- calcium tantalum nitride (CaTa11N12) (R32, rhombohedral), (10-11)-oriented surface: r2SCAN meta-GGA surface energy 2.45 J/m²
- hafnium iridium antimonide (Hf6IrSb2) (P-62m, hexagonal), (11-21)-oriented surface: r2SCAN meta-GGA surface energy 1.71 J/m²
- cesium iridium fluoride (Cs3IrF6) (C2/m, monoclinic), (0 1 0)-oriented surface, film 12.8 angstroms in thickness: r2SCAN+rVV10+SOC (remark: doubtful: it includes the strain energy of another functional's geometry) surface energy 0.35 J/m²
- vanadium carbide (V4C3) (R-3m, rhombohedral), (11-20)-oriented surface, film 4.3 angstroms in thickness: SevenNet-0 (machine-learned potential) surface energy 3.16 J/m²
- Tl3AsO4 (P63), (11-20) surface, ending in Tl over TlO: r2SCAN meta-GGA surface energy 0.18 J/m²
- K-Ba-Ir compound KBa12Ir4 (Im-3, cubic), (2 1 1)-oriented surface: r2SCAN+rVV10 (remark: perhaps lowered by a distortion) surface energy 0.43 J/m²
- caesium aluminate (CsAlO2) (Fd-3m, cubic), (1 1 1)-oriented surface: r2SCAN+rVV10 surface energy 1.14 J/m²
- scandium bismuth selenide (Sc2BiSe) (R-3m, rhombohedral), (10-10)-oriented surface, film 3.4 angstroms in thickness: HSE06 hybrid DFT (remark: doubtful: it includes the strain energy of another functional's geometry) surface energy 0.92 J/m²
- niobium vanadium carbide (NbV3C2) (Imma, orthorhombic), (0 1 3)-oriented surface: r2SCAN meta-GGA surface energy 2.93 J/m²
- Mg-La-Al compound MgLa2Al (Fm-3m, cubic), (1 1 0)-oriented surface, film 10.8 angstroms in thickness: r2SCAN meta-GGA surface energy 0.85 J/m²
- Heusler SnTiFe2(1 0 0) surface (Fm-3m, cubic), top layer half a plane of Fe, then TiSn: r2SCAN meta-GGA surface energy 1.81 J/m²
- Au-In-Pb compound Au4In3Pb3 (P3m1, trigonal), (10-10)-oriented surface: r2SCAN meta-GGA surface energy 0.55 J/m²
- barium niobium oxide (Ba3Nb16O23) (Cmmm, orthorhombic), (0 1 0)-oriented surface: r2SCAN meta-GGA surface energy 0.83 J/m²
- zirconium silicon telluride (ZrSiTe) (P4/nmm, tetragonal), (0 0 1)-oriented surface, top layer Te, then Zr: r2SCAN+rVV10 surface energy 0.24 J/m²
- Hf3BSe3(0 1 0) surface (P2_1/m, monoclinic), film 3.6 angstroms in thickness: HSE06 hybrid DFT (remark: doubtful: it includes the strain energy of another functional's geometry) surface energy 1.26 J/m²
- RhSnS (P21/c), (010) surface, ending in SnS over Rh: r2SCAN meta-GGA surface energy 1.11 J/m²